Computed values

| crystal | symmetry | system | method | remark | formation energy ΔE$_f$ with the Fermi level at the center of the bandgap [eV] |
|---|---|---|---|---|---|
| tetragonal Ag$_2$CdSiSe$_4$ | I-42m | $\mathrm{Se_{Si}}$ center, in the growth that favours it most | r²SCAN+rVV10 with HSE06 band edges | further charges may be stable | 1.48 |
| monoclinic Sr$_2$Zn$_2$As$_3$ | C2/m | $\mathrm{H_{i}}$ center, in the growth that favours it most | r²SCAN with HSE06 band edges | - | 1.33 |
| rhombohedral calcium carbodiimide (CaCN$_2$) | R-3m | $\mathrm{V_{N}}$ center, in the growth that favours it most | r²SCAN with HSE06 band edges | - | 0.71 |
| ZrO2 | Pca21 | Ce on Zr's site, in the growth that favours it most | r²SCAN with HSE06 band edges | further charges may be stable | 0.66 |